Computed values

At the r2SCAN+U level, NiSO4 (Pnma) shows a size of the S NMR quadrupolar coupling C_Q of 1.97 MHz and a highest-frequency S NQR line of 0.994 MHz. Experimentally, unstrained BaBr2 (Pnma) has a density of 4781 kg/m³ (297 K). At the DFT (r2SCAN) level, hexagonal BaBr2 (-3% uniaxial strain along [1-100]) shows a lattice parameter a of 8.383 angstrom, a c lattice constant of 4.928 angstrom, a calculated density of 4.830 g cm⁻³, an average nearest-neighbor distance of 3.285 angstrom, a shortest Br–neighbor distance in the first coordination shell of 3.180 angstrom and a d_max from Br to its first coordination shell of 3.933 angstrom. At the DFT (PBEsol) level, PdC2O4 (P2_1/c) (on the lattice of NiC2O4) shows an average nearest-neighbor distance of 1.376 angstrom and a ⟨d⟩ from the Pd site to its 6 NNs of 2.136 angstrom. According to DFT (r2SCAN), Cu2InGaO4 (P-3m1) has an electron effective mass for density of states calculations of 0.49 m0, an effective density of states in the conduction band at 300 K of 8.5e+18 cm^-3, an E_CB2 − E_CB1 of 0.93 eV, a hole eff. mass of 3.1 m0, a hole DOS effective mass of 14 m0 and a N_v at 300 K of 1.3e+21 cm^-3. At the DFT (PBEsol) level, LiZr2ON2 (I4/mmm) shows a 300 K nanowire resistivity for a square cross section 8 nm on a side of 30.9 μΩ-cm. At the r2SCAN+SOC level, C2H6Se2 (Fdd2) shows a valence-band spin-splitting energy of 1 meV, a spin-splitting coefficient α_VB of 0.07 eV Å and a conduction-electron spin splitting of 2 meV. According to r2SCAN+rVV10 with HSE06 band edges, GaAs(111)A on a TlErS2(0001) substrate, fit 2 (remark: 4f levels left out) has a valence band offset (GaAs relative to TlErS2) of -0.0712 eV and a conduction band offset (GaAs relative to TlErS2) of -0.578 eV. According to r2SCAN with HSE06 band edges, a-HfO2 with a largely disordered Cd3Pt overlayer, interfacial oxygen 4.5 nm⁻² (remark: a learned potential made the glass; doubtful) has a Schottky barrier Φ_p of 3.166 eV.